formula; space group; functional; result
triclinic NiLiNa2SbO5; P-1, triclinic; r2SCAN+U; "density 4.88 g/cm³; energy above competing phases 22 meV/atom"
K2PtS2; Immm; r2SCAN+rVV10; "density 4.75 g/cm³; cohesive energy 3.93 eV/atom"